Simulation summary

* ZnNi5K3As6 (space group Imm2, #44): r²SCAN+rVV10 volume of the unit cell 595.2 Å³, number of formula units Z 2
* CdHgF4 (space group P4/mmm, #123): r²SCAN+rVV10 volume of the unit cell 80.64 Å³, number of formula units Z 1, volume per atom 13.44 Å³